Calculated properties

Q: What does r²SCAN give for monoclinic Ti3Au4Zn2 (C2/m, monoclinic)?
A: The net moment is 0.0 μB per atom.

Task: estimate the r2SCAN with HSE06 band edges result for a Si-on-Al substitution in hexagonal Al5C3N (P63/mmc, hexagonal) (4e site, x = 0, y = 0, z = 0.15, in the growth limit that most favours the defect).
Answer: formation energy with Fermi level at valence band top (charge +1) -1.51 eV and formation energy with Fermi level at valence band top (charge 0) 0.79 eV

Q: What does band alignment (HSE06, as a correction to r2SCAN+rVV10) give for the (0001) surface of tetradymite (Bi2Te2S)?
A: The limiting barrier from InP by HSE06 is -0.41 eV, the barrier for holes from InP by HSE06 at the most stable face is -0.39 eV and the barrier for electrons from InP by HSE06 at the most stable face is -0.41 eV.

Task: estimate the r²SCAN result for rhombohedral Ba2La2ZnW2O12 (R-3, rhombohedral).
Answer: electron Frohlich coupling 5.78 and mean longitudinal polar phonon 59 meV

Q: What does r2SCAN+rVV10 give for monoclinic Rb3TbSc2Se6 (C2/m, monoclinic)?
A: The hole mass (along a) is 0.46 m_e, the hole mass (along b) is 0.47 m_e and the hole mass (normal to the ab plane) is 3.9 m_e.

Q: What does LDA give for tetragonal CdHgSnSiBi4 (I-4, tetragonal) (remark: doubtful: it includes the strain energy of another functional's geometry)?
A: The energy of formation is 0.2 eV per atom.

Task: estimate the r2SCAN+U+rVV10 result for trigonal CsPuVI6 (P312, trigonal).
Answer: nearest neighbours (V–I) 2.88 Å, nearest neighbours (Pu–I) 3.09 Å and nearest neighbours (Cs–I) 3.77 Å

Task: estimate the r²SCAN result for Pd2AuGa2 (P4/mbm).
Answer: quadrupole coupling size (Ga) 14.1 MHz and highest NQR line (Ga) 7.27 MHz